Within r2SCAN, ordered Sr0.2Ca0.8Ag [P4/mmm, no. 123] ((001) biaxial strain, ε = -0.5%) is found to have a strain along the (001) plane normal of 0.338 %. UMn2Ge2 [I4/mmm] (+1.2% biaxial strain in the (001) plane) was studied in PBEsol, where its strain along the (001) plane normal equals -1.187 %. Within r2SCAN, Ti2Cu3 [P4/nmm] (+1.2% biaxial strain in the (001) plane) is found to have a strain along the (001) plane normal of -1.104 %.